r2SCAN+rVV10 run on Tl2SiF6 (P-3m1) finished: unit cell volume (Z = 1) = 132.8 Å³
HSE06 run on W4MoGe3 (I4/mcm) finished: unit cell volume = 478.0 Å³, number of atoms in the cell = 32